Eu1 P1 Se3 (P2_1/c) | r²SCAN+rVV10 | 46 component of the elastic stiffness tensor in Voigt notation: -2.4 GPa
Pt1 Zn5 Zr6 (Immm) | DFT (r2SCAN) | 44 component of the elastic stiffness tensor in Voigt notation: 57.1 GPa | 55 component of the elastic stiffness tensor in Voigt notation: 20.5 GPa | 66 component of the elastic stiffness tensor in Voigt notation: 59.0 GPa
Sc3RhS6 (R-3) | DFT (r2SCAN) | 15 component of the elastic stiffness tensor in Voigt notation: -1.8 GPa
K2 P2 Pd1 S6 (Pnma) | r²SCAN+rVV10 | 11 component of the elastic stiffness tensor in Voigt notation: 26.5 GPa | 12 component of the elastic stiffness tensor in Voigt notation: 8.5 GPa | 13 component of the elastic stiffness tensor in Voigt notation: 13.8 GPa | 22 component of the elastic stiffness tensor in Voigt notation: 30.6 GPa | 23 component of the elastic stiffness tensor in Voigt notation: 11.0 GPa | 33 component of the elastic stiffness tensor in Voigt notation: 31.7 GPa
Fe2 Ga1 Ir1 (P4/mmm) | DFT (r2SCAN) | 11 component of the elastic stiffness tensor in Voigt notation: 264 GPa | 12 component of the elastic stiffness tensor in Voigt notation: 193 GPa | 13 component of the elastic stiffness tensor in Voigt notation: 158 GPa | 33 component of the elastic stiffness tensor in Voigt notation: 297 GPa | 44 component of the elastic stiffness tensor in Voigt notation: 105 GPa | 66 component of the elastic stiffness tensor in Voigt notation: 120 GPa
In2 Ti5 Zn1 (I4/mmm) | DFT (r2SCAN) | 11 component of the elastic stiffness tensor in Voigt notation: 143 GPa | 12 component of the elastic stiffness tensor in Voigt notation: 103 GPa | 13 component of the elastic stiffness tensor in Voigt notation: 63.2 GPa | 33 component of the elastic stiffness tensor in Voigt notation: 162 GPa | 44 component of the elastic stiffness tensor in Voigt notation: 78.3 GPa | 66 component of the elastic stiffness tensor in Voigt notation: 85.3 GPa
Al1 Fe1 Mn2 (Pmmm) | DFT (r2SCAN) | 11 component of the elastic stiffness tensor in Voigt notation: 153 GPa | 12 component of the elastic stiffness tensor in Voigt notation: 67.7 GPa | 13 component of the elastic stiffness tensor in Voigt notation: 94.1 GPa | 22 component of the elastic stiffness tensor in Voigt notation: 160 GPa | 23 component of the elastic stiffness tensor in Voigt notation: 65.7 GPa | 33 component of the elastic stiffness tensor in Voigt notation: 112 GPa
Cu4Au3Al (Immm) | DFT (r2SCAN) | 11 component of the elastic stiffness tensor in Voigt notation: 175 GPa | 12 component of the elastic stiffness tensor in Voigt notation: 139 GPa | 13 component of the elastic stiffness tensor in Voigt notation: 145 GPa | 22 component of the elastic stiffness tensor in Voigt notation: 205 GPa | 23 component of the elastic stiffness tensor in Voigt notation: 133 GPa | 33 component of the elastic stiffness tensor in Voigt notation: 196 GPa